Calculated properties

ZnMnS2 in P3m1; PET-OMat corrected by r2SCAN, by thermodynamic integration; DFT-corrected MLIP melting temperature 1391 K; latent heat of melting from a potential corrected by density functional theory 84.8 kJ/mol; volume change on melting (DFT-corrected potential) 5.4 %
tetragonal zirconium trialuminide (ZrAl3); PET-MAD corrected by r2SCAN, by thermodynamic integration; DFT-corrected MLIP melting temperature 1952 K; latent heat of melting from a potential corrected by density functional theory 130.4 kJ/mol; volume change on melting (DFT-corrected potential) 9.4 %; vs experimental value: melting point = 1582 °C, or 1855 K (DO23)